Simulation summary

cubic GeV4S8 [No. 216] / r2SCAN meta-GGA / net moment: 0.00 μB/atom
WMoSeS3 [P3m1] / r2SCAN+rVV10 / computed band gap: 0.78 eV
stannite Cu2HgGeTe4 [No. 121] / r2SCAN+rVV10 / shear modulus: 22.5 GPa / Young's modulus: 59.3 GPa / Poisson ratio: 0.32 / density: 6.71 g/cm³ / hydrostatic bulk modulus: 54.6 GPa / universal anisotropy index: 0.86; vs experiment: density = 6.783 g/cm³ (stannite, 300 K, X-ray)
ZrTi3B2S2 [P3m1] / HSE06 hybrid DFT / volume: 13.8 Å³/atom
LaPt3Au9 [C2/m] / r2SCAN meta-GGA / unscreened plasma energy of free electrons: 4.08 eV / least unscreened plasma energy over polarisations: 3.36 eV / plasmonic quality −ε1/ε2 at 633 nm: 0.10 / sunlight absorbed by an opaque piece: 40 % / daylight through a 10 nm film: 23 % / width of hyperbolic range: 0.00 eV
La4NS3 [I4/mmm] / r2SCAN meta-GGA / nearest neighbours (La–N): 2.53 Å / nearest neighbours (La–S): 2.86 Å
trigonal Cs2LuScS4 [No. 164] / r2SCAN+rVV10 / volume: 26.4 Å³/atom
monoclinic Sn2GeSi (001) [No. 11], 20.9 Å slab, dangling bonds saturated with H / PBEsol+D3(BJ) / surface electron affinity: 3.98 eV
BaSr5Se3Te3 [Cm] / DFT (PBEsol) / static permittivity: 12.1
TiMnNiAl [F-43m] / r2SCAN meta-GGA / vibrational free energy (50 K): 48 meV/atom / vibrational free energy (100 K): 47 meV/atom / vibrational free energy (200 K): 38 meV/atom / vibrational free energy (298 K): 19 meV/atom / vibrational free energy (600 K): -78 meV/atom / vibrational free energy (1000 K): -264 meV/atom
monoclinic KLaSiS4 [No. 4] / r2SCAN+rVV10 / mean on site force constant (K): 25 N/m / mean on site force constant (La): 122 N/m / mean on site force constant (Si): 323 N/m / mean on site force constant (S): 136 N/m
rhombohedral CuF3 [No. 167] / r2SCAN+U+rVV10 / bulk modulus: 62 GPa
SrAg3Au [I4mm] / r2SCAN meta-GGA / absorption of a small sphere in water (400 to 700 nm): 41 μm²/μm³ / absorption of a small sphere in water (700 to 1350 nm): 6.4 μm²/μm³
rhombohedral BiCr3(BO3)4 [No. 155] / r2SCAN+U / mean Bader basin volume (Bi): 16.8 Å³ / mean Bader basin volume (Cr): 7.7 Å³ / mean Bader basin volume (B): 1.5 Å³ / mean Bader basin volume (O): 12.6 Å³
monoclinic ZrTiGe2Si2 [No. 5] / r2SCAN meta-GGA / density of states within about 0.2 eV of the Fermi level: 0.335 states/eV per atom / Drude plasma energy (mean over directions): 5.313 eV / resistivity times mean free path, ρλ (mean over directions): 12.97 10⁻¹⁶ Ω m²
rhombohedral SrLaPSe [No. 160] / r2SCAN+rVV10 shifted to the HSE06 gap / computed onset above band gap: 0.29 eV / onset of direct absorption at 10 per μm: 2.13 eV / direct absorption at 589 nm: 8.8 per μm / efficiency of an ideal solar cell 0.5 μm thick by direct absorption: 20.7 %